Computed values

Within SOGGA, Sc2YAl2N5 (No. 160) (remark: doubtful: the gap is so narrow that the bands may be crossed or inverted) is found to have a computed minimum vertical band gap of 0.980 eV.
Fm-3m Ir(100) on Fm-3m CaSe(100) was studied in r2SCAN+rVV10 (remark: this method failed a lab check: work of separation), where its ideal work of separation equals 1.72 J m⁻².